Simulation summary

r²SCAN gives Y2ScSe3 (Immm, No. 71) a bulk resistivity times mean free path along the axis where the product is largest of 13.6 ×10⁻¹⁶ Ω m².

PBEsol predicts that ScInPbCl6 (P312, No. 149) (at the lattice parameters of ScInPbBr6) has a lowest q = 0 optical phonon frequency ν_opt (minus sign if imaginary) of -25.15 cm-1.

HSE06 predicts that TlBS2 (R-3m, No. 166) has a calculated band-gap energy of 2.5 eV.

r2SCAN+rVV10 gives Cs5NbS4F2 (Amm2, No. 38) an atomic volume of 36 Å³ per atom.

r²SCAN gives YAlN2 (C2/m, No. 12) (remark: without LO-TO splitting) a highest phonon wavenumber at q = 0 (without LO–TO splitting) of 820 cm-1.

r2SCAN+rVV10 gives C24H24CoN6O4 (P-1, No. 2) an average spin moment per Co atom including induced moments of 3 Bohr magnetons.

r2SCAN+rVV10 gives the (10-11) surface plane of CdSnAsP (R3m, No. 160) (terminated by half a layer of Cd, with As beneath and, on the other side, terminated by half a layer of Cd, with P beneath) an avg. surface energy γs of 0.85 J m-2 and an isotropic part of the mean tensile surface stress of 0.9 N/m.

HSE06 gives CrVO4-type TiPO4 (Cmcm, No. 63) a calculated smallest direct band-gap energy Eg,dir of 3.29 eV.

SOGGA11 gives Cs2Sn2PSb (P3m1, No. 156) a bulk modulus B0 of 16 GPa.

r²SCAN gives Sr2Pd6Si (R-3m, No. 166) a spectral reflectance R(λ) at 450 nm of 52 %, a spectral reflectance R(λ) at 550 nm of 50 %, a spectral reflectance R(λ) at 633 nm of 52 % and a spectral reflectance R(λ) at 650 nm of 53 %.

r²SCAN gives AcGaIrO6 (P312) an electron effective mass mn* (density of states) of 1.5 mₑ, an effective density of states at the conduction band edge at 300 K of 4.8e+19 cm⁻³, an energy difference from the first conduction band to the next with the same spin of 0.34 eV, a hole eff. mass of 4.8 mₑ, a hole DOS mass mdh of 4.6 mₑ and an effective DOS Nv (T = 300 K) of 2.4e+20 cm⁻³.

r2SCAN+rVV10 gives C12H14O4S (P21, No. 4) a mean Bader charge on carbon atoms of 0.13 e, a mean Bader charge on hydrogen atoms of 0.07 e, a mean Bader charge on oxygen atoms of -1.28 e and a mean Bader charge on sulfur atoms of 2.58 e.

r2SCAN+rVV10 gives KCuSbBr6 (C2, No. 5) a ΔHf of -0.8 eV per atom.

r²SCAN predicts that V3Rh3Ir2 (Immm, No. 71) has an absorptive part of the interband relative permittivity at 0.5 eV of 92, an absorptive part of the interband relative permittivity at 0.75 eV of 61, an absorptive part of the interband relative permittivity at 1 eV of 56, an absorptive part of the interband relative permittivity at 1.25 eV of 49, an absorptive part of the interband relative permittivity at 1.5 eV of 50 and an absorptive part of the interband relative permittivity at 2 eV of 48.

r2SCAN+rVV10 predicts that C14H8Cu2N14 (P21/c, No. 14) has a main component Vzz of the EFG tensor at Cu of -16.7 ×10²¹ V/m², an EFG asymmetry parameter η at the Cu site of 0.76, an absolute value of the nuclear quadrupole coupling constant of copper of 89.0 MHz and a highest NQR transition frequency for Cu of 48.6 MHz.

r2SCAN+rVV10 gives NaBaNpBr6 (P-31c, No. 163) a size of the spin moment per neptunium atom with spin-orbit interaction included of 3.64 Bohr magnetons and a spin contribution to the total magnetic moment with SOC of 3.88 μB per formula unit.

r²SCAN gives TiSn3O8 (Immm, No. 71) a s11(0 K) of 3.00 1/TPa, a s22(0 K) of 2.70 1/TPa, a s33(0 K) of 2.78 1/TPa, a s12(0 K) of -1.04 1/TPa, a s13(0 K) of -1.05 1/TPa and a s23(0 K) of 0.30 1/TPa.

HSE06 gives SrWN3 (C2/m, No. 12) a calculated band-gap energy of 2.2 eV.

r²SCAN predicts that a dilute calcium substitutional on hafnium (Ca_Hf) in rock-salt HfN (Fm-3m, No. 225) (remark: with a chemical potential of -1.16 eV for the replaced atom) has a solution energy relative to the elemental solute of -0.87 eV.

r²SCAN predicts that Mn2TaGa (P4/mmm, No. 123) has an absorptive part of the interband relative permittivity at 3 eV of 22 and an absorptive part of the interband relative permittivity at 5 eV of 12.

r²SCAN predicts that La2Pd4CuGa3 (P-4m2, No. 115) has a ΔHf of -0.8 eV per atom.

r2SCAN+rVV10 gives AgCdBS3 (Cc, No. 9) a net magnetization of 0.0 μB per atom.

r2SCAN+SOC predicts that CuGaTeSe (I212121) (remark: The undoped crystal's own electrons and holes change the coefficient by 10 μV/K or more up to 10¹⁸ per cm³ at 600 K and up to 10¹⁹ at 900 K, and the second set's often at heavier doping and lower temperature too. Those values, of which some even have their sign reversed, hang on the gap, and on giving electrons and holes the same relaxation time. r2SCAN usually makes a gap too narrow. HSE06 gives these bands a gap of 1.09 eV) has an undoped Seebeck coefficient at 300 K of -582 μV K⁻¹, an undoped Seebeck coefficient at 600 K of -284 μV K⁻¹ and an undoped Seebeck coefficient at 900 K of -195 μV K⁻¹.

PBEsol gives Li3ClI2 (Imm2, No. 44) a bulk modulus B0 of 19 GPa.

Stillinger-Weber (force field) gives Cd3Hg2S4Te (Imm2) a bulk modulus B0 of 59 GPa.

r2SCAN+rVV10 predicts that ScPSe4 (C2/m, No. 12) has an elastic tensor component C11 of 77.1 GPa, an elastic tensor component C12 of 23.6 GPa, an elastic tensor component C13 of 14.3 GPa, an elastic tensor component C22 of 46.6 GPa, an elastic tensor component C23 of 11.9 GPa and an elastic tensor component C33 of 24.8 GPa.

r²SCAN gives chalcopyrite AgAlSe2 (I-42d, No. 122) a bulk modulus B0 of 60 GPa.

r2SCAN+rVV10 shifted to the HSE06 gap gives Li2AgSbSe4 (I-4, No. 82) a static index of refraction (electronic only) of 2.52, an ε∞ of 6.36, a refractive index at a wavelength of 589 nm of 3.13, a birefringence in the long-wavelength limit of 0.114, a Δn(589 nm) of 0.291 and a direct optical absorption onset E_onset at 1 μm⁻¹ of 1.82 eV.

r2SCAN+U predicts that Cs2VH4F10 (P21/c, No. 14) has a mean Bader charge on cesium atoms of 0.96 e, a mean Bader charge on vanadium atoms of 2.44 e, a mean Bader charge on hydrogen atoms of 0.75 e and a mean Bader charge on fluorine atoms of -0.74 e.

r²SCAN predicts that Co3Ga2Ge (Cmmm, No. 65) has a net magnetization of 0.3 μB per atom.

a learned potential gives amorphous Si92Y8 oxynitride with 10% N a mass density of 2.535 g/cm³, an atomic density of 70.070 atoms/nm³ and an average cation coordination number of 4.147.

r2SCAN+U predicts that Ba3LaMo3O12 (R3c, No. 161) has a bulk modulus B0 of 37 GPa.